DFT results

r2SCAN+U run on MnGa2O4 (manganese gallium oxide) in Fd-3m, No. 227, (110) slab, outermost layer a half-occupied layer of Ga, subsurface O finished: local moment on the manganese atoms nearest the surface = 4.05 Bohr magnetons
r2SCAN+U run on Ni(BF4)F in C2/c, No. 15, (100) slab, outermost layer F, subsurface NiBF3 finished: local moment on the nickel atoms nearest the surface = 1.72 Bohr magnetons
DFT-r2SCAN run on CuZnF4 in C2/c, No. 15, (010) slab, outermost layer 4 F, subsurface Zn finished: local moment on the copper atoms nearest the surface = 0.76 Bohr magnetons